DFT results

BiGeS4 in P-1 was studied in r2SCAN+rVV10, where its energy of formation equals -0.32 eV/atom.
Mg4Au3Ga in R-3m was studied in MS-PBEl, where its energy of formation equals -0.55 eV/atom.
Within PBEsol, RbBiCl6 in R-3m is found to have an energy of formation of -0.93 eV/atom.
Ba4AgAuO4F2 in C2/m was studied in PBEsol, where its energy of formation equals -2.32 eV/atom.
orthorhombic germanium(IV) sulfide was studied in PET-OMat (a learned potential that was trained on PBE), at its own relaxed structure and not DFT's, where its energy of formation equals -0.33 eV/atom. Experimentally, GeS2 (phase not stated) has a formation enthalpy of -125.4 kJ/mol (298 K).
LiBa2CuAs2 in P-6m2 was studied in PBEsol, where its energy of formation equals -0.87 eV/atom.
Within PBEsol, Ti2RhPtZn2 in P-6m2 is found to have an energy of formation of -0.60 eV/atom.
Within r2SCAN, HfPtIn in P-62c is found to have an energy of formation of -0.86 eV/atom.